Cu1 In3 P2 S2 in P-4m2 was studied in DFT (r2SCAN), where its r2SCAN phonon thermal conductivity in the a direction at 300 K from Boltzmann transport theory equals 8.20 W/m-K, its lattice contribution to the thermal conductivity along b at 300 K (Boltzmann transport, r2SCAN meta-GGA) equals 8.20 W/m-K, its lattice thermal conductivity along the c axis at 300 K (BTE, r2SCAN) equals 6.40 W/m-K, its phonon MFP at 50% of cumulative κL at 300 K from the Boltzmann transport equation with r2SCAN equals 128.5 nm, its isotopically pure average lattice thermal conductivity at 300 K (r2SCAN, BTE) equals 7.62 W/m-K and its fractional four-phonon contribution to the inverse lifetime of heat-carrying phonons at 300 K from Boltzmann transport theory at the r2SCAN level equals 21.1 %.

Hg1 Mg2 Se4 Zn1 in I-42m was studied in r²SCAN+rVV10, where its r2SCAN phonon thermal conductivity in the a direction at 300 K from Boltzmann transport theory equals 2.50 W/m-K, its lattice contribution to the thermal conductivity along b at 300 K (Boltzmann transport, r2SCAN meta-GGA) equals 2.50 W/m-K, its lattice thermal conductivity along the c axis at 300 K (BTE, r2SCAN) equals 2.05 W/m-K, its phonon MFP at 50% of cumulative κL at 300 K from the Boltzmann transport equation with r2SCAN equals 30.3 nm, its isotopically pure average lattice thermal conductivity at 300 K (r2SCAN, BTE) equals 2.40 W/m-K and its fractional four-phonon contribution to the inverse lifetime of heat-carrying phonons at 300 K from Boltzmann transport theory at the r2SCAN level equals 26.0 %.

Within r²SCAN+rVV10, Si1 Te1 in Cmc2_1 is found to have a r2SCAN phonon thermal conductivity in the a direction at 300 K from Boltzmann transport theory of 13.21 W/m-K, a lattice contribution to the thermal conductivity along b at 300 K (Boltzmann transport, r2SCAN meta-GGA) of 1.58 W/m-K, a lattice thermal conductivity along the c axis at 300 K (BTE, r2SCAN) of 13.85 W/m-K, a phonon MFP at 50% of cumulative κL at 300 K from the Boltzmann transport equation with r2SCAN of 27.7 nm, an isotopically pure average lattice thermal conductivity at 300 K (r2SCAN, BTE) of 10.05 W/m-K and a fractional four-phonon contribution to the inverse lifetime of heat-carrying phonons at 300 K from Boltzmann transport theory at the r2SCAN level of 10.0 %.

Within DFT (r2SCAN), Sr2CaLa2Ti3O12 in P1 is found to have a r2SCAN phonon thermal conductivity in the a direction at 300 K from Boltzmann transport theory of 1.38 W/m-K, a lattice contribution to the thermal conductivity along b at 300 K (Boltzmann transport, r2SCAN meta-GGA) of 1.45 W/m-K, a lattice thermal conductivity along the c axis at 300 K (BTE, r2SCAN) of 1.48 W/m-K, a phonon MFP at 50% of cumulative κL at 300 K from the Boltzmann transport equation with r2SCAN of 7.7 nm, an isotopically pure average lattice thermal conductivity at 300 K (r2SCAN, BTE) of 1.44 W/m-K and a fractional four-phonon contribution to the inverse lifetime of heat-carrying phonons at 300 K from Boltzmann transport theory at the r2SCAN level of 15.9 %.